DFT (PBEsol) predicts that O8 Si2 Sn1 W1 (I-4m2, tetragonal) has a unit cell volume (Z = 2) of 258.8 Å³.
DFT (PBEsol) gives CuPt-ordered InP0.5As0.5 a unit cell volume (hexagonal axes) of 321.5 Å³, a number of atoms in the cell of 12 and a volume per atom of 26.79 Å³.
DFT (r2SCAN) predicts that CaBeAsH (P3m1) has a unit cell volume of 58.49 Å³ and a number of atoms in the cell of 4.
DFT (r2SCAN) gives Fe6 Ga1 Ge1 (P4/mmm, tetragonal) a unit cell volume of 96.88 Å³, a number of atoms in the cell of 8 and a volume per atom of 12.11 Å³.
MACE-MPA-0 (machine-learned potential) predicts that 6R-calcium digermanide (R-3m, rhombohedral) has a unit cell volume (hexagonal axes) of 426.4 Å³ and a number of atoms in the cell of 18.
DFT (PBE) predicts that B2 In1 N2 P1 (Cm, monoclinic) has a unit cell volume of 378.2 Å³ and a number of formula units Z of 4.
DFT (r2SCAN) predicts that Ba1 Ir1 (R-3m, rhombohedral) has a unit cell volume (hexagonal axes, Z = 6) of 453.6 Å³ and a volume per atom of 37.80 Å³.
rev-vdW-DF2 predicts that CrB-type tantalum monoboride has a unit cell volume of 89.85 Å³ and a number of atoms in the cell of 8.